A substitutional Ir impurity at the Ag site in Ag₂CO₃ in P2₁/m (1 out of 12) was studied in r2SCAN+rVV10, where its substitution energy equals 2.85 eV.
Within PBEsol, a substitutional Be impurity at the Cu site (site 1 of 2) in Cu₃Nb₂O₈ in P1̄ (1 out of 6) (remark: not the ground state) is found to have a substitution energy of -3.36 eV.
Within MACE-MPA-0 (machine-learned potential), a substitutional C impurity at the N site (next to 1 In and 5 Sc) in Sc₄InGaN₆ in Pm (1 out of 12) is found to have a substitution energy of 2.90 eV.
Within PBEsol, Y substituting for In in In2S3 in R-3c (1 in 12) is found to have a substitution energy of -3.54 eV.
A substitutional B impurity at the N site (next to 3 Mo and 3 V) in V₃Mo₅N₈ in P3̄m1 (1 out of 16) was studied in MACE-MPA-0 (machine-learned potential), where its substitution energy equals 1.25 eV.
A substitutional Sb impurity at the vanadium site in VIr₃ in Pm3̄m (1 out of 8) was studied in optB88-vdW (remark: doubtful: it includes the strain energy of another functional's geometry), where its substitution energy equals 3.25 eV.
A substitutional W impurity at the vanadium site in Y₂VIr₃ in R3̄m (1 out of 4) was studied in vdW-DF3-opt2 (remark: doubtful: it includes the strain energy of another functional's geometry), where its substitution energy equals 0.62 eV.
Within LDA, a substitutional Ge impurity at the Si site in ordered MgSn₀.₅Si₀.₅N₂ in I4̄2m (1 out of 5) (remark: doubtful: it includes the strain energy of another functional's geometry) is found to have a substitution energy of 2.37 eV.